First-principles data

Within DFT (r2SCAN), the lanthanum silver silicide La$_{3}$Ag$_{4}$Si$_{4}$ in Immm, orthorhombic is found to have an avg. Bader vol. (La) of 22.7 Å3, an avg. Bader vol. (Ag) of 21.8 Å3 and an avg. Bader vol. (Si) of 21.6 Å3.

Within r²SCAN+rVV10 shifted to the HSE06 gap, KGaBr6 in P1 is found to have a refractive index in the long-wavelength limit of 1.91, a clamped-ion dielectric permittivity ε(∞) of 3.65, a n(589 nm) of 2.01, a Δn (long-wavelength limit) of 0.504, a birefringence at a wavelength of 589 nm of 0.660 and a direct absorption edge (α = 1 μm⁻¹) of 3.39 eV.